DFT results

Within r²SCAN+U, Li3FeV(PO4)2F2 (P-1) is found to have an electron mass (along a) of 2.0 m_e.